DFT results

## BiCdSe$_2$I (space group No. 12)
r2SCAN+rVV10 results
energy above hull: 3 meV/atom
cohesive energy: 2.73 eV/atom
density: 6.91 g/cm³
formation energy with spin-orbit coupling: -0.529 eV/atom

## LiBaInSb$_2$ (space group No. 119)
r2SCAN+SOC results
valence spin splitting: 40 meV
valence spin splitting coefficient α: 0.77 eV Å
conduction spin splitting: 23 meV

## SrNiO$_3$ (space group No. 186), O 1s photoelectron line
HSE results
binding energy from the valence band top: 526.46 eV

## Ba$_2$ZnS$_3$(101) surface (space group No. 62), outermost layer Ba, subsurface 2 S and BaS, from the bulk band edges
HSE results
surface electron affinity: 0.9 eV

## chalcopyrite-type ZnSiP$_2$, temperature: 300, mass of: Zn, mass: 112.4
Boltzmann equation in r2SCAN+rVV10, with Zn's mass set to 112.4 results
mean lattice thermal conductivity at 300 K by the Boltzmann equation in r2SCAN, with one element's mass changed: 24.72 W/(m K)
lattice thermal conductivity in its best direction at 300 K by the Boltzmann equation in r2SCAN, with one element's mass changed: 24.83 W/(m K)
lattice thermal conductivity in its worst direction at 300 K by the Boltzmann equation in r2SCAN, with one element's mass changed: 24.49 W/(m K)
ratio of the best direction's lattice thermal conductivity to the worst's at 300 K by the Boltzmann equation in r2SCAN, with one element's mass changed: 1.01
mean lattice thermal conductivity with one isotope of each element at 300 K by the Boltzmann equation in r2SCAN, with one element's mass changed: 25.99 W/(m K)
mean width of the phonons, as a share of their frequency, at 300 K by the Boltzmann equation in r2SCAN, with one element's mass changed: 0.67 %

## Ta$_2$CrB$_2$ (space group No. 127)
PBEsol+SOC results
resistivity rise at 300 K: 0.43 % per K
resistivity at 77 K: 2.6 μΩ cm
resistivity of 8nm wire along best of three axes at 300 K: 35 μΩ cm
current weighted mean free path at 300 K: 11 nm
Drude lifetime at 300 K: 30 fs
electronic thermal conductivity by Wiedemann Franz at 300 K: 26 W/(m K)

## Li3NbO4 (space group I-43m), Mg on Li's site
r2SCAN with HSE06 band edges results
remark: further charges may be stable
unpaired electrons (charge +1): 0.00
unpaired electrons (charge 0): 1

## CsRbNa$_2$Cl$_4$ (space group No. 10)
r2SCAN+rVV10 results
theoretical least direct gap: 5.30 eV

## PdSn$_3$ (space group No. 63)
r²SCAN results
width of hyperbolic range: 0.00 eV
mean interband ε2 from 800 to 2500 nm: 64

## Ag$_2$MgGeTe$_4$ (space group No. 121)
HSE06+SOC results
undoped Seebeck coefficient (a, 300 K): -536 μV/K
undoped Seebeck coefficient (a, 600 K): -258 μV/K
undoped Seebeck coefficient (a, 900 K): -137 μV/K
undoped Seebeck coefficient (c, 300 K): -654 μV/K
undoped Seebeck coefficient (c, 600 K): -192 μV/K
undoped Seebeck coefficient (c, 900 K): -2 μV/K

## SrAu3Al2 (space group Pnma)
r²SCAN results
states at the Fermi level per eV per atom of its element (Sr 4d): 0.55
states at the Fermi level per eV per atom of its element (Au 5d): 0.079
states at the Fermi level per eV per atom of its element (Al 3p): 0.44

## CaLa$_2$Au$_3$ (space group No. 65)
r²SCAN results
elastic constant (C11): 97.8 GPa
elastic constant (C12): 55.0 GPa
elastic constant (C13): 51.3 GPa
elastic constant (C22): 84.8 GPa
elastic constant (C23): 41.3 GPa
elastic constant (C33): 87.8 GPa